Formula, Space group, Case, Functional, Remark, Result, expt.
LiPuS2, R-3m, -, r2SCAN, -, magnitude of the Pu spin magnetic moment with spin-orbit coupling 4.54 μ_B; net spin magnetic moment including spin–orbit interaction 4.85 μB per formula unit, -
PdSiS, Pca2₁, -, r2SCAN, -, volume per atom 16.4 A^3/atom, -
GaAuI₄, I-4, -, r2SCAN shifted to the HSE06 gap with spin–orbit coupling, -, static refractive index n(0) 2.28; optical dielectric constant 5.18; refractive index at 589 nm 2.44; long-wavelength birefringence 0.005; 589 nm birefringence 0.024; photon energy at which the direct absorption coefficient reaches 1 μm⁻¹ 2.62 eV, -
B5AlN4P2, R3, +1% biaxial strain in the (0001) plane, HSE06, -, "computed minimum direct energy gap 3.513 eV; harmonic average of the effective mass of holes over crystal directions 0.791 m₀; energy relative to the unstrained structure 3.588 meV atom⁻¹; average in-plane normal stress (+ tensile, − compressive) 6.563 GPa", -
K₂ReF₆ (dipotassium hexafluororhenate), P4₂/mnm, -, r2SCAN, -, separation of the two highest valence bands in the VBM spin channel 0.00 eV, -
ErPSe₄, P-1, -, r2SCAN+rVV10, -, electron effective mass along a direction 10° from [110] 0.50 m₀; electron effective mass along a direction 18° from [1−10] 0.60 m₀; electron effective mass at 17° from c* 2.2 m₀, -
Ti₃Ge, I-4, -, r2SCAN, -, one-dimensional rms displacement of Ti atoms at 0 K 0.044 Å; one-dimensional rms displacement of Ge atoms at 0 K 0.039 Å, -
V11CrB8, P2/m, -, r2SCAN, -, V 3d electron count per atom (filled states) 3.9; mean energy of the filled vanadium 3d states measured from the Fermi level -2.15 eV; Cr 3d electron count per atom (filled states) 5.1; mean energy of the filled chromium 3d states measured from the Fermi level -2.10 eV; B 2p electron count per atom (filled states) 2.7; mean energy of the filled boron 2p states measured from the Fermi level -3.74 eV, -
VCr₄Te₈, P-3m1, -, r2SCAN+rVV10, -, μ_0M_s 0.48 T; spin polarization ratio at the Fermi level 52 %, -
Pt₃Pd₁₂Mg, P4/mmm, -, r2SCAN, -, μ_0M_s 0.18 T; spin polarization ratio at the Fermi level -33 %, -
YOS, Cmce, at a temperature of 600 K, r2SCAN, -, κ_lat 3.4 W/(m·K); κ_lat without phonon-isotope scattering 3.4 W/(m·K); κph with boundary scattering for 100 nm grains 3.0 W/(m·K); thermal diffusivity of the lattice 1.4 mm²/s; CV 2.38 MJ/(m³ K); anharmonic phonon linewidth as a percentage of phonon frequency (weighted by heat capacity) 4.2, -
AlCrV, P3m1, -, r2SCAN, -, volume-normalised absorption cross-section of a small spherical particle in water over 400–700 nm 9.6 μm²/μm³; volume-normalised absorption cross-section of a small spherical particle in water over 700–1350 nm 4.9 μm²/μm³, -
wolframite-type scandium orthoniobate, -, "fluorine-on-oxygen substitution, on the 4g position, fractional coordinates 0.28, 0.39, 0.06", r2SCAN with HSE06 band edges, further charges may be stable, FWHM at 300 K of the luminescence from hole capture by a centre of charge 0 0.67 eV, -
In₃Sc₁₀Sb₃, P-62m, -, r2SCAN, -, volume per atom 23.3 A^3/atom, -
SnCdCu₂Te₃S, Cm, -, r2SCAN+rVV10, -, 44 component of the elastic stiffness tensor in Voigt notation 29.3 GPa; 55 component of the elastic stiffness tensor in Voigt notation 28.0 GPa; 66 component of the elastic stiffness tensor in Voigt notation 13.0 GPa; 15 component of the elastic stiffness tensor in Voigt notation -1.1 GPa; 25 component of the elastic stiffness tensor in Voigt notation 0.6 GPa; 35 component of the elastic stiffness tensor in Voigt notation -0.5 GPa, -
Cr₂B (dichromium boride), I4/mcm, "(101) surface, Cr-terminated, with B beneath", r2SCAN, -, WF 4.25 eV, Cr2B (phase not stated): work function 2.58 eV (298 K)
Cu₂BaGeSe₄, P3₁21, -, r2SCAN+rVV10, -, mean Bader charge on barium atoms 1.46 e; mean Bader charge on copper atoms 0.40 e; mean Bader charge on germanium atoms 0.99 e; mean Bader charge on selenium atoms -0.81 e, -
rhombohedral perovskite CuLaO₃, -, -, r2SCAN, -, (s11 + s12) at T = 0 K 3.37 1/TPa; elastic compliance constant s13 at T = 0 K -1.33 1/TPa; elastic compliance constant s33 at T = 0 K 4.47 1/TPa, -
Rh₄MgLa₂Ge₃, P-4m2, -, r2SCAN, -, net spin moment 0.00 Bohr magnetons per atom, -
RhPdSr₂O₆, C2/m, -, r2SCAN, -, net spin moment 0.00 Bohr magnetons per atom, -
Pr₄K₅Si₄O₁₆F, I-4, -, r2SCAN, -, "ratio of bulk modulus to shear modulus 2.19; P-wave velocity VP 5.93 km/s; shear-wave speed cs 3.16 km/s; mean sound speed 3.53 km/s; ΘD 435 K; κL,min 1.2 W/(m·K)", -
OsSi₂ (osmium disilicide), P4/mmm, -, PBEsol, -, lowest ω_opt(Γ) (< 0 if imaginary) 185.8 cm⁻¹, -
CuRh₂W, Pmmn, -, r2SCAN, -, ε2 at 3 eV excluding the intraband (Drude) term 29; ε2 at 5 eV excluding the intraband (Drude) term 10, -
YSrSb, I4/mmm, -, r2SCAN+rVV10, -, ρλ figure of merit along the worst transport axis 129 ×10⁻¹⁶ Ω m²; spin polarization of the current 43 %, -
PdSmSb, P6₃/mmc, -, r2SCAN, -, Sm 5d electron count per atom (filled states) 2.0; mean energy of the filled samarium 5d states measured from the Fermi level -2.97 eV; Pd 4d electron count per atom (filled states) 9.4; mean energy of the filled palladium 4d states measured from the Fermi level -3.55 eV; Sb 5s electron count per atom (filled states) 1.5; mean energy of the filled antimony 5s states measured from the Fermi level -10.35 eV, -
orthorhombic lanthanum orthotantalate, -, -, HSE06, -, computed E_gap 4.95 eV, -
Ag₂O₅Se, Pnnm, -, r2SCAN, -, conduction-band effective mass along c 0.69 m₀; electron m* (∥ a) 14 m₀; effective mass of electrons along the crystallographic b axis 35 m₀, -
MgAl2GeP4, I-42m, -, HSE06, -, computed minimum direct band gap 2.33 eV; computed band gap including spin-orbit coupling 2.16 eV, -
Sn₁₀PtPd₄, R-3m, -, r2SCAN, -, Sn 5p electron count per atom (filled states) 2.5; mean energy of the filled tin 5p states measured from the Fermi level -3.70 eV, -
C22H32NiO4P2S4, P-1, -, r2SCAN+rVV10, -, mean Bader charge on nickel atoms 0.59 e; mean Bader charge on hydrogen atoms 0.04 e; mean Bader charge on carbon atoms 0.05 e; mean Bader charge on phosphorus atoms 2.62 e; mean Bader charge on oxygen atoms -1.25 e; mean Bader charge on sulfur atoms -0.81 e, -
AlMo in contact with amorphous HfO₂, -, -, r2SCAN, a learned potential made the glass, vacuum work function of the separated metal slab 4.134 eV; unrelaxed work of adhesion 2.128 J/m2, -
Mg3ZrAu2, Pmc21, -, r2SCAN, -, ρλ figure of merit along the worst transport axis 22.8 ×10⁻¹⁶ Ω m², -